DFT results

formula	method	remark	calculated electronic band gap ignoring tail states [eV]
Ge18Se65.6S16.4 glass (at.%)	HSE06	a learned potential made the glass	2.553
amorphous As49Se51	HSE06	a learned potential made the glass	2.057